First-principles data

1. rhombohedral Y3Co7Ni2 intermetallic (R-3m): r²SCAN net moment per formula unit 9.86 μB
2. monoclinic francium tungsten fluoride FrWF6 (C2/c): r2SCAN+U total spin moment per formula unit 1.00 μB